Calculated properties

crystal & space group & functional & remark & result \\
\hline
orthorhombic CrAgGe$_2$ & Amm2, No. 38 & r²SCAN & - & magnetic moment 0.05 μB per formula unit \\
orthorhombic Co$_4$CuAgAl$_2$ & Cmmm, No. 65 & PBEsol & doubtful: it relaxed to a cell whose proportions differ from the given one's by over 8%; another spin order may be lower & total spin moment 4.19 μB per formula unit \\
triclinic TlPuSn$_2$Br$_8$ & P$\bar{1}$, No. 2 & r²SCAN+U & - & magnetic moment per formula unit 5.00 μB \\
monoclinic nickel(III) oxide hydroxide & C2/c, No. 15 & r²SCAN+U & - & magnetic moment 1.0 μB per formula unit \\
Ba2CaMnSe4 & P4/mmm & r²SCAN & - & net moment per formula unit 0.00 μB \\
triclinic Cu$_8$Mn$_7$SnO$_{16}$ & P$\bar{1}$, No. 2 & r²SCAN+U & the magnetic order is undecided & total magnetic moment 5.00 μB per formula unit \\
tetragonal Mg$_2$ZnBeSe$_4$ & I$\bar{4}$, No. 82 & r²SCAN & - & total magnetic moment per formula unit 0.00 μB \\
monoclinic Sr$_2$Mg$_2$Rh & P2$_1$/m, No. 11 & r²SCAN & - & magnetic moment per formula unit 0.00 μB \\
orthorhombic SrCa$_2$Ga & Pnma, No. 62 & r²SCAN & - & magnetic moment 1.0 μB/formula unit \\
delta-MoN & P63mc & B3LYP & - & magnetic moment 0.00 μB/formula unit \\
orthorhombic Y$_6$Fe$_2$Ga & Immm, No. 71 & r²SCAN & - & magnetic moment 0.00 μB/formula unit \\
isoferroplatinum (Pt$_3$Fe) & - & PBE & not the ground state & magnetic moment 4.31 μB/formula unit \\
monoclinic Hf$_6$PtC$_4$ & C2/m, No. 12 & r²SCAN & - & total magnetic moment 0.00 μB/formula unit \\
BaPd3Tl2 & P6mm & r²SCAN & - & magnetic moment 0.00 μB/formula unit \\
tetragonal Ca$_4$RhZr$_3$V$_8$O$_{32}$ & I$\bar{4}$2m, No. 121 & r²SCAN & the magnetic order is undecided & magnetic moment 5.00 μB/formula unit \\
monoclinic Ca$_7$Cu$_{16}$ZnS$_{16}$ & C2, No. 5 & r²SCANh & - & magnetic moment 0.00 μB per formula unit \\
monoclinic Ba$_2$Zn$_2$(AsO$_4$)$_2$(TeO$_3$) & P2$_1$/c, No. 14 & r²SCAN & - & total magnetic moment 0.00 μB per formula unit \\
monoclinic argentic oxide & C2/m, No. 12 & r²SCAN & - & magnetic moment per formula unit 0.00 μB \\
GdScO3 & Pnma & WC & other calculations of this phase find no net moment & total spin moment 7.0 μB per formula unit \\
TaO(AsO4) & Cmc21 & r²SCAN & - & total spin moment 0.00 μB per formula unit \\
rhombohedral FrRuF$_6$ & R$\bar{3}$, No. 148 & PBEsol & another spin order may be lower & total magnetic moment per formula unit 3.00 μB \\
monoclinic LuMoO$_4$F & P2$_1$/c, No. 14 & HSE06 & - & net moment per formula unit 0.00 μB \\
YCu3Ru4O12 & Im-3 & r²SCAN+U & the magnetic order is undecided & magnetic moment 8.0 μB per formula unit \\
orthorhombic KCuCrO$_4$F & Pna2$_1$, No. 33 & r²SCAN & the magnetic order is undecided & net magnetic moment 0.00 μB per formula unit \\
cubic nickel disulphide & - & HSE06+D3 & D3 may have made this false; in its own antiferromagnetic order & magnetic moment 0.00 μB per formula unit \\
trigonal PtIrAgCu & P3m1, No. 156 & r²SCAN & doubtful; another spin order may be lower & total magnetic moment 0.90 μB/formula unit \\
rhombohedral ZnIrF$_6$ & R$\bar{3}$, No. 148 & r²SCAN & - & magnetic moment 1.00 μB per formula unit \\
orthorhombic perovskite scandium orthoaluminate & - & r²SCAN+rVV10 & - & total magnetic moment per formula unit 0.00 μB \\
monoclinic sodium tellurate(IV) & P2$_1$/c, No. 14 & HSE06 & - & magnetic moment 0.00 μB per formula unit \\
orthorhombic Cr$_3$ReB$_2$ & Fdd2, No. 43 & r²SCAN & - & net magnetic moment 0.00 μB/formula unit \\
CaCo5 & P6/mmm & r²SCAN & - & total spin moment 8.7 μB per formula unit \\
cubic MoAl$_{12}$ & Im$\bar{3}$, No. 204 & r²SCAN & - & magnetic moment 0.00 μB per formula unit \\